Formula  Space group  System  Functional  Remark  Result
Zr2Pt2GaSb  I-42d  Ge on Sb's site  HSE  -  ε(0/1-) − E$_v$ 0.04 eV; E$_c$ − ε(0/1-) 1.36 eV
monoclinic zirconium oxide  -  C$_{\mathrm{O}}$–F$_{\mathrm{i}}$ pair  PBE0  C_O–F_i(+3) can rearrange into a lower defect; C_O–F_i(+2) can rearrange into a lower defect; C_O–F_i can rearrange into a lower defect  ε(3+/2+) − E$_v$ 3.36 eV
In$_2$SeTe$_2$  Cc  Te$_{\mathrm{In}}$ center, on the 4a site, fractional coordinates 0.05, 0.26, 0.51  r2SCAN+rVV10 with HSE06 band edges  -  ε(2+/1+) − E$_v$ 0.04 eV; E$_c$ − ε(2+/1+) 1.65 eV; ε(0/1-) − E$_v$ 0.86 eV; E$_c$ − ε(0/1-) 0.83 eV; ε(1-/2-) − E$_v$ 1.58 eV; E$_c$ − ε(1-/2-) 0.10 eV
wurtzite aluminium nitride  P6$_3$mc  Sc$_{\mathrm{Al}}$–Y$_{\mathrm{Al}}$ pair  HSE  -  ε(1+/0) − E$_v$ 0.11 eV; E$_c$ − ε(1+/0) 5.49 eV; ε(0/1-) − E$_v$ 5.38 eV; E$_c$ − ε(0/1-) 0.22 eV
Ac$_2$BiRb$_3$S$_6$  C2/m  Ac$_{\mathrm{Rb}}$ center, on the 4g position, fractional coordinates 0, 0.33, 0  r2SCAN+rVV10 with HSE06 band edges  further charges may be stable  ε(2+/1+) − E$_v$ 2.39 eV; E$_c$ − ε(2+/1+) 1.37 eV
rocksalt barium monoxide  Fm$\bar{3}$m  Cl$_{\mathrm{O}}$ center  HSE  -  ε(1+/0) − E$_v$ 3.32 eV; E$_c$ − ε(1+/0) 0.00 eV
β-gallia  -  S$_{\mathrm{O}}$–V$_{\mathrm{Ga}}$ pair  r²SCAN  S_O–v_Ga can rearrange into a lower defect  ε(0/1-) − E$_v$ 2.16 eV; ε(1-/3-) − E$_v$ 2.16 eV
rocksalt lithium hydride  -  Na$_{\mathrm{Li}}$ center  HSE  -  ε(2+/0) − E$_v$ 1.00 eV; E$_c$ − ε(2+/0) 2.97 eV
BiMg$_3$N  Pm$\bar{3}$m  V$_{\mathrm{Bi}}$ center  r2SCAN with HSE06 band edges  -  ε(3+/2+) − E$_v$ 0.03 eV; E$_c$ − ε(3+/2+) 1.23 eV; ε(2+/1+) − E$_v$ 0.43 eV; E$_c$ − ε(2+/1+) 0.83 eV; ε(1+/0) − E$_v$ 1.26 eV; E$_c$ − ε(1+/0) 0.00 eV
As$_4$Be$_2$GeSi  I$\bar{4}$  P$_{\mathrm{Si}}$ center  HSE  -  ε(1+/0) − E$_v$ 1.22 eV; E$_c$ − ε(1+/0) 0.03 eV
Y$_2$O$_3$ glass  -  Si$_{\mathrm{Y}}$ center, site-averaged  HSE  this method failed its lab check; a learned potential made the glass  ε(1+/1-) − E$_v$ 4.23 eV; E$_c$ − ε(1+/1-) 1.01 eV
CuInGeSe4  I-4  Mg on Cu's site  HSE  further charges may be stable  ε(1+/1-) − E$_v$ 1.62 eV; E$_c$ − ε(1+/1-) 0.12 eV